With r²SCAN+rVV10, we obtain for cubic CsSnCl3 [Pm-3m] a magnetic moment of 0.0 Bohr magnetons per atom.